{"compound": "La2MgCo2", "space_group": "#127", "method": "DFT-r2SCAN", "conventional cell volume [Å³]": 239.8, "number of atoms in the cell": 10}
{"compound": "Ti4CuZn", "space_group": "#123", "method": "DFT-PBEsol", "unit cell volume (6 atoms) [Å³]": 91.52, "volume per atom [Å³]": 15.25}
{"compound": "KEr(NH2)4", "space_group": "#15", "method": "DFT-r2SCAN", "cell volume V [Å³]": 600.9, "number of formula units Z": 4, "volume per atom [Å³]": 10.73}
{"compound": "D019 MoIr3", "method": "DFT-HSE06", "volume of the unit cell [Å³]": 113.1, "number of formula units Z": 2}
{"compound": "ZrNi2Cd5", "space_group": "#139", "method": "MACE-MPA-0 (machine-learned potential)", "unit cell volume (16 atoms) [Å³]": 297.6, "volume per atom [Å³]": 18.60}
{"compound": "Ti2NiSi3", "space_group": "#21", "method": "PET-OMat-S (machine-learned potential)", "unit cell volume (24 atoms) [Å³]": 332.3}
{"compound": "AlVSe4", "space_group": "I-4", "method": "DFT-PBEsol", "unit cell volume [Å³]": 302.0, "number of formula units Z": 2}
{"compound": "cubic perovskite BaNbO3", "method": "SevenNet-l3i5 (machine-learned potential)", "unit cell volume (5 atoms) [Å³]": 71.70, "volume per atom [Å³]": 14.34}
{"compound": "GaAs", "method": "DFT-PBE", "volume of the unit cell (Z = 4) [Å³]": 189.9}
{"compound": "Hf3Ti2NbCoSb2", "space_group": "#38", "method": "DFT-PBEsol", "unit-cell volume [Å³]": 334.8, "number of atoms in the cell": 18}
{"compound": "Cs4PbO3", "space_group": "P21", "method": "r2SCAN+rVV10", "unit-cell volume (32 atoms) [Å³]": 912.3}
{"compound": "LuBiO3", "space_group": "#161", "method": "r2SCANh", "volume of the conventional unit cell (hexagonal axes, 30 atoms) [Å³]": 460.5}